Calculated properties

CoIr₃ (space group I4/mmm, #139) by r2SCAN meta-GGA → Co 3d electron count per atom (filled states) 7.6, centre of gravity of the occupied Co 3d states with respect to the Fermi energy -2.86 eV, Ir 5d electron count per atom (filled states) 7.9, centre of gravity of the occupied Ir 5d states with respect to the Fermi energy -3.72 eV
AlVO₄ (space group F4̄3m, #216), biaxially strained by +1% in the (001) plane by MS2 → atomic volume 21.3 Å3/atom
KCeSeS (space group R3m, #160) by r2SCAN+rVV10 → site-resolved magnetic moment (Ce) 1.00 μB
CrCoNi2 (space group P4/mmm) by r2SCAN meta-GGA → total magnetic moment per atom 0.97 μB/atom
Fe5P6TeO24 (space group P1) by r2SCAN+U → conduction-band density-of-states effective mass 1.5 m_0, electron effective density of states (Nc) at 300 K 4.6e+19 per cm³, separation between the lowest conduction band and the next one of the same spin 1.43 eV, energy separation to the opposite-spin conduction band minimum 1.58 eV, hole density-of-states effective mass 17 m_0, effective density of states in the valence band at 300 K 1.8e+21 per cm³
cubic Y₂O₃ (space group Ia3̄, #206), interstitial Pt atom (Ptᵢ), at the allowed chemical potentials that minimize its formation energy by r2SCAN with HSE06 band edges (remark: further charges may be stable) → formation energy in the +4 charge state with the Fermi level at the valence band maximum -3.62 eV, formation energy in the +3 charge state with the Fermi level at the valence band maximum -2.21 eV, formation energy in the +1 charge state with the Fermi level at the valence band maximum 2.22 eV, formation energy in the 0 charge state with the Fermi level at the valence band maximum 4.11 eV
Ag₂HgSiSe₃S (space group Cm, #8) by HSE06+D3 → computed direct band gap 1.33 eV, density 6.23 g cm⁻³, decomposition energy (negative if stable) 40 meV/atom
GaScAl₂N₄ (space group I4̄m2, #119) by HSE06 hybrid DFT → computed band gap 2.69 eV
AlCO₄ (space group P1̄, #2) by r2SCAN+rVV10 → atomic volume 12.8 Å3/atom
IrCu (space group P63/mmc), (10-10) surface, slab: large by r2SCAN meta-GGA → H₂O adsorption energy (r2SCAN) -0.70 eV, NH₃ adsorption energy (r2SCAN) -1.32 eV, r2SCAN adsorption energy difference (H₂O minus NH₃) 0.62 eV
PtGeSeS2 (space group C2/m) by HSE06 with spin–orbit coupling → largest principal value of the undoped σ/τ tensor at 900 K 0.00011 ×10¹⁸ per Ω m s, undoped electrical conductivity over relaxation time along the second principal axis at 900 K 0.00010 ×10¹⁸ per Ω m s, relaxation-time-normalized conductivity at 900 K (undoped, third-highest principal value) 6.7e-05 ×10¹⁸ per Ω m s
CaSc7V7O28(SO4) (space group Fmm2) by HSE06 hybrid DFT → ΔEf -2.90 eV per atom
Bi₂In₄S₉ (space group P3̄c1, #165), at T = 300 K by r2SCAN meta-GGA → phonon thermal conductivity along the a axis 1.5 W/(m·K), κ_lat (b axis) 1.5 W/(m·K), c-axis lattice thermal conductivity 2.0 W/(m·K)
La₃CuSiSe₇ (space group P6₃, #173), Cu on the La site (Cu_La) by HSE06 hybrid DFT (remark: further charges may be stable) → (−1/0) acceptor level above the valence band 0.21 eV, (−1/0) acceptor level below the conduction band 2.07 eV, (−2/−1) double acceptor level above the valence band 0.77 eV, (−2/−1) double acceptor level below the conduction band 1.51 eV
HgTe₂ (space group Pa3̄, #205), spin polarization neglected by r2SCAN+rVV10 → density 7.99 g cm⁻³, atomisation energy per atom 1.92 eV per atom, N(EF) 0.162 per eV per atom
PdRhO₄ (space group Fdd2, #43) by r2SCAN meta-GGA → DOS at the Fermi level 0.19 per eV per atom